At the LDA level, orthorhombic TaVSe5 (Pmn21) (remark: doubtful: it includes the strain energy of another functional's geometry) shows a mixing enthalpy with respect to Pmmn V2Se5 and Pmmn Ta2Se5 of 4.688 meV atom⁻¹.